At the r2SCAN level, Ba3PdIn (C2/m) (remark: metallic, and in good metals electrons carry most of the heat) shows a B/G ratio of 2.29, a longitudinal elastic wave velocity (v_l) of 2.43 km/s, a shear wave velocity of 1.28 km/s, a v_m of 1.43 km/s, a θ_Debye of 123 K and an amorphous limit of the lattice thermal conductivity of 0.23 W/m-K.

At the r2SCAN level, ScCuSe2 (P3m1) shows a lattice constant a of 3.916 Å and a c-axis lattice parameter of 6.297 Å.

At the r2SCAN level, TiNb2Sb (Ama2) shows an E_f of -0.38 eV per atom.

At the r2SCAN level, PdPtAu (C2/m) shows a Pd 4d projected DOS at the Fermi level (states/eV per Pd atom) of 0.95, a Pt 5d projected DOS at the Fermi level (states/eV per Pt atom) of 1.30 and an Au 5d projected DOS at the Fermi level (states/eV per Au atom) of 0.26.

According to r2SCAN, ZrTaIr2 (Amm2) has a C44 of 22.1 GPa, a C55 of 104 GPa and a C66 of 124 GPa.

At the r2SCAN+rVV10 level, C13H12N2O3 (P-1) shows an electron effective mass m* of 3.40 m_e.

At the r2SCAN level, ScZrMn17 (P1) shows a distance between nearest manganese atoms of 2.46 Å, a NN Zr–Mn separation of 3.01 Å and a NN Sc–Mn separation of 3.02 Å.

According to r2SCAN+rVV10 with HSE06 band edges, cubic K2Se(110) with a cubic RbBr(110) overlayer, fit 2 has a VBM of the film relative to the substrate of -2.01 eV and a CBM of the film relative to the substrate of 0.392 eV.